Computed values

[r2SCAN] Ge2MoO6 in Pbcn (remark: the magnetic order is undecided): maximum local moment m_max = 0.26 Bohr magnetons, μ0M = 0.00 T, energetic preference for ferromagnetism over the lowest-lying alternative ordering = -1 meV per magnetic atom
[PET-MAD-S 1.6 (machine-learned potential)] orthorhombic CdSi in Cmcm: V/N = 22.2 Å³/atom
[HSE06] orthorhombic Hg2MgS3 in Cmc2_1, S-on-Hg antisite (SHg) (remark: further charges may be stable): trap level Et − Ev (0/2+) = 0.76 eV, trap depth Ec − Et (0/2+) = 0.99 eV, trap level Et − Ev (2-/0) = 1.38 eV, trap depth Ec − Et (2-/0) = 0.38 eV
[r2SCAN] TiTaO4 in P21/c: electronic density of states near the Fermi level (within about 0.4 eV) = 0.222 states/eV per atom, spin polarisation near the Fermi level = 79.72 %, largest local spin magnetic moment μ_spin = 0.694 Bohr magnetons
[HSE06] tetragonal AgCd4LaMg in P4/mmm: V/N = 25.6 Å³/atom
[r2SCAN] orthorhombic BaGe2Li in Pnma: ρa(300 K) = 22 uOhm cm, electrical resistivity along the b axis at 300 K = 26 uOhm cm, c-axis resistivity at 300 K = 360 uOhm cm
[r2SCAN] rhombohedral ordered Ba0.25Sr0.75Pt2 in R3m: shear modulus G = 51.7 GPa, Young's modulus E = 136 GPa, Poisson's ratio σ = 0.32, crystal density = 13.4 g cm⁻³, bulk modulus = 126 GPa, universal anisotropy index A^U = 0.14
[a learned potential (on structures that it relaxed and DFT didn't)] monoclinic Ca2O8V3 in C2/m, ion: Cu, by: interstitial, directions: 1: ML-potential diffusion barrier for interstitial copper along the most favourable path = 0.46 eV
[ensemble Monte Carlo (on r2SCAN's valleys corrected by HSE06)] Cu2ZnSiSe2S2 in C2: drop in electron drift velocity from its peak to its value at twice the peak field = 19 %, electron peak velocity v_peak = 1.56 10⁷ cm/s, electric field to reach 90% of the maximum electron drift velocity = 26 kV/cm, Monte Carlo electron mobility along the field = 730 cm² V⁻¹ s⁻¹, mean electron energy ⟨E⟩ (F = 100 kV/cm) = 0.497 eV, electron ⟨v⟩ over the first 50 nm travelled at F = 100 kV/cm = 2.61 10⁷ cm/s
[r2SCAN+rVV10] monoclinic O6P4S in P2_1/c, pressure: 2 GPa: V/N = 14.2 Å³/atom
[r2SCAN] CoAl/GaAs(100) Schottky contact: energy per unit interface area = 1.19 J/m^2
[rev-vdW-DF2] monoclinic BiC2CsO6 in C2/c: net spin moment = 0.00 μB per atom
[r2SCAN+rVV10] Sn3Se2S in Immm: bulk modulus = 57 GPa
[r2SCAN] tetragonal AuTi2V in P4_2/mmc: a = 5.004 Å, c lattice constant = 4.983 Å, crystal density = 9.148 g cm⁻³, avg. NN distance rNN = 2.551 Å, closest interatomic contact involving gold = 2.780 Å
[r2SCAN+SOC] orthorhombic CoLa4O8 in Cmmm: orbital magnetic moment of cobalt with spins along the b axis = -0.003 Bohr magnetons, orbital moment of Co for a-axis magnetisation = 0.029 Bohr magnetons
[r2SCAN with HSE06 band edges] rhombohedral F6Na2RbTm in R3, F-site vacancy (VF), Wyckoff site 9b, x = 0.01, y = 0.34, z = 0.13, growth conditions minimizing the defect formation energy: formation energy for EF in the middle of the band gap = -1.87 eV
[HSEsol] MgMnAu14 in P4/mmm, neutral Mg-on-Au antisite (site 3 of 5), 32-atom cell: total magnetization of the cell = 9.396 Bohr magnetons, largest local spin magnetic moment μ_spin = 4.599 Bohr magnetons
[r2SCAN+SOC] orthorhombic CsTeF5 (cesium pentafluorotellurate(IV)) in Pnma, holes (remark: The holes are so heavy that they may hop rather than move in bands, which the calculation assumes): maximum power factor per unit relaxation time (PF/τ) at 300 K = 5.0 ×10¹⁰ W/(m K² s), maximum power factor per unit relaxation time (PF/τ) at 600 K = 6.7 ×10¹⁰ W/(m K² s), maximum power factor per unit relaxation time (PF/τ) at 900 K = 7.6 ×10¹⁰ W/(m K² s)
[r2SCAN] monoclinic F8SrY2 in C2: hole mass 25° off [101] = 1.6 mₑ, b-axis hole effective mass = 15 mₑ
[r2SCAN] tetragonal GaVZn in P4/nmm: lightness (L*) = 82, a* = 0.00, CIE b* = -4, chroma C* = 4
[r2SCAN+U] V2OF4 in C2/c, at 600 K: median free path of the heat carriers = 15 nm, median phonon group velocity (heat-carrying modes) = 3.3 km/s, τ_median of heat-conducting phonons = 3.7 ps
[r2SCAN+U and HSE06] cubic Cs2CoF6 (cesium hexafluorocobaltate(IV)) in Fm-3m: static dielectric constant = 4.8
[r2SCAN] orthorhombic Ca2MnRh2 in Immm: average Bader volume of Ca = 14.1 Å^3, average Bader volume of Mn = 18.5 Å^3, average Bader volume of Rh = 28.2 Å^3
[r2SCAN] orthorhombic La3Ni3Zn in Cmcm (remark: metallic, and in good metals electrons carry most of the heat): B/G = 9.56, longitudinal sound velocity = 3.28 km/s, transverse speed of sound = 0.99 km/s, average acoustic velocity = 1.13 km/s, Debye temperature = 122 K, κph,min = 0.38 W m-1 K-1
[r2SCAN] Ti3CuAu2 in Pmma: shear modulus G = 50 GPa, Young's modulus E = 135 GPa
[r2SCAN+rVV10] cubic Ca4Al6O13 (tetracalcium trialuminate) in I-43m: electron effective mass for density of states calculations = 0.48 mₑ, m*_DOS,h = 32.61 mₑ, smallest splitting between the lowest and next conduction bands near the conduction band minimum = 2.29 eV, smallest principal value of the conduction-band effective mass tensor = 0.48 mₑ, electron effective mass in the heaviest direction = 0.48 mₑ, energy of the lowest opposite-spin conduction state above the conduction band minimum = 0.00 eV
[r2SCAN+SOC] CsRbHfSe3 in C2/c: hole-band spin splitting = 0.00 meV, linear-in-k valence-band spin-splitting parameter = 0.00 eV Å, spin splitting of the conduction band = 0.00 meV, linear spin-splitting coefficient of the conduction band = 0.00 eV Å
[r2SCAN+rVV10 with HSE06 band edges] Ag2BaSnSe4(010) [I222] with a Sb(0001) [R-3m] overlayer (remark: this method failed a lab check: a barrier's change between two metals on one substrate): Ec − EF at the interface = 0.11 eV, EF − Ev at the interface = 0.76 eV
[r2SCAN] orthorhombic Ag3PSe4 in Pmn2_1: a = 7.958 Å, cell length b = 7.342 Å, c lattice constant = 6.675 Å, crystal density = 5.709 g cm⁻³, avg. NN distance rNN = 2.375 Å
[HISS] TiNiSi in P-62m, (10-10) surface, 20.9 Å film (remark: doubtful: it includes the strain energy of another functional's geometry): E_surf = 2.88 J/m^2
[GW (G0W0 from r2SCAN)] rhombohedral ordered Mg0.2Cd0.8S in R3m: theoretical electronic band gap = 2.69 eV
[r2SCAN] FeIn3 in P42/mnm: crystal density = 7.62 g cm⁻³, cohesive energy = 2.91 eV/atom, Fermi-level density of states = 0.24 per eV per atom